Task: estimate the PBEsol result for CuNi$_{2}$Sn in #139.
Answer: cell volume 102.3 Å³, number of formula units Z 2 and volume per atom 12.79 Å³

Q: What does SevenNet-l3i5 (machine-learned potential) give for HgSSeZn in #160?
A: The cell volume (hexagonal axes) is 302.8 Å³ and the number of formula units Z is 3.

Q: What does LDA give for Pb3S2Te in I4/mmm?
A: The cell volume (Z = 2) is 331.7 Å³.

Task: estimate the LDA result for As$_{2}$CaSi in #122.
Answer: conventional cell volume 364.5 Å³ and number of formula units Z 4

Task: estimate the r2SCAN result for AgPPd$_{5}$ in #123.
Answer: volume of the unit cell 106.9 Å³ and number of atoms in the cell 7

Q: What does SevenNet-l3i5 (machine-learned potential) give for CsLuSn2O6 in I-42m?
A: The unit cell volume is 276.2 Å³ and the number of formula units Z is 2.

Task: estimate the r2SCAN result for F$_{5}$FrGaRb in #47.
Answer: volume of the unit cell (Z = 1) 165.2 Å³

Q: What does HSE06 give for TaGaSi in Cmcm?
A: The unit cell volume is 182.9 Å³ and the number of atoms in the cell is 12.

Task: estimate the PBEsol result for GeHfS in #129.
Answer: unit cell volume 101.5 Å³ and number of formula units Z 2

Q: What does r2SCAN give for scandium borate in #36?
A: The unit cell volume (Z = 4) is 229.6 Å³.

Task: estimate the MACE-MPA-0 (machine-learned potential) result for Ti2C in R-3m.
Answer: cell volume (hexagonal axes) 118.4 Å³ and number of formula units Z 3

Q: What does MACE-MPA-0 (machine-learned potential) give for Ge$_{3}$HfO$_{16}$Si$_{4}$ in #1?
A: The unit cell volume (Z = 1) is 416.2 Å³.

Q: What does PBE give for As$_{2}$Hg$_{3}$Mg$_{3}$P in #174?
A: The volume of the unit cell (9 atoms) is 195.2 Å³.

Task: estimate the r2SCAN+U result for chromium(III) fluoride in #227.
Answer: unit cell volume 1053 Å³, number of atoms in the cell 64 and volume per atom 16.45 Å³

Q: What does PBEsol give for niobium in #229?
A: The cell volume V is 35.39 Å³ and the number of atoms in the cell is 2.

Q: What does PBEsol give for Al$_{2}$Cu in #47?
A: The cell volume V is 85.76 Å³ and the number of formula units Z is 2.